We ran r²SCAN+rVV10 with HSE06 band edges on the point defect K_{Ba} in BaLaAuSeS2 (Cmcm) (optimal growth conditions for forming the defect) (remark: further charges may be stable) and found that its formation energy for E_F in the middle of the band gap is -0.18 eV.

When the point defect S_{Sb} in stibnite Sb2S3 (Wyckoff position 4c at (0.03, 0.25, 0.17), growth conditions giving the defect its lowest formation energy) is calculated with r²SCAN+rVV10 with HSE06 band edges (remark: further charges may be stable), the formation energy for E_F in the middle of the band gap is 0.59 eV.

When the point defect Ag_{i} in AgBS2 (R3c) (optimal growth conditions for forming the defect) is calculated with r²SCAN with HSE06 band edges (remark: further charges may be stable), the formation energy for E_F in the middle of the band gap is 1.27 eV.

When interstitial H in LiTlS (P4/nmm) (in the growth that favours it most) is calculated with r²SCAN+rVV10 with HSE06 band edges, the formation energy for E_F in the middle of the band gap is 0.87 eV.

When K on Ba's site in BaZn3Sn4O12 (Im-3) (in the growth that favours it most) is calculated with r²SCAN with HSE06 band edges, the formation energy for E_F in the middle of the band gap is 0.43 eV.

We ran r²SCAN+rVV10 with HSE06 band edges on Al on Zn's site in MgZnTe2 (P-4m2) (in the growth that favours it most) (remark: further charges may be stable) and found that its formation energy for E_F in the middle of the band gap is 0.07 eV.

When the point defect P_{Si} in Cd3SiO5 (P4/nmm) (optimal growth conditions for forming the defect) is calculated with r²SCAN with HSE06 band edges (remark: Its formation energy is below zero at every Fermi level, so either the crystal takes up this defect in bulk, or a competing phase that would limit it isn't listed), the formation energy for E_F in the middle of the band gap is -1.44 eV.

When Si on B's site in calcite-type ScBO3 (R-3c) (in the growth that favours it most) is calculated with r²SCAN with HSE06 band edges, the formation energy for E_F in the middle of the band gap is 1.28 eV.

We ran r²SCAN+rVV10 with HSE06 band edges on the point defect Zn_{Al} in AgZn2AlTe4 (I-42m) (optimal growth conditions for forming the defect) and found that its formation energy for E_F in the middle of the band gap is -0.11 eV.

When the point defect V_{Sr} in Sr2Zn2As3 (C2/m) (4i, frac. coords. 0.23 0 0.84, growth conditions minimizing the defect's E_form) is calculated with r²SCAN with HSE06 band edges (remark: further charges may be stable), the formation energy for E_F in the middle of the band gap is 0.98 eV.

When the point defect Cl_{S} in Ca(SCN)2 (C2/c) (assuming phase equilibrium with the bulk decomposition products) is calculated with r²SCAN with HSE06 band edges, the formation energy for E_F in the middle of the band gap is 1.82 eV.

When the point defect Co_{Ge} in K3Ge(OH)S3·H2O (P-1) (assuming phase equilibrium with the bulk decomposition products) is calculated with r²SCAN with HSE06 band edges, the formation energy for E_F in the middle of the band gap is 1.65 eV.